Calculated properties

Q: What does r²SCAN+rVV10 give for FrRb2PtO2 (space group Pnnm)?
A: The first-neighbor distance r(Pt–O) is 1.94 Å, the first-neighbor distance r(Rb–O) is 2.68 Å and the first-neighbor distance r(Fr–O) is 3.22 Å.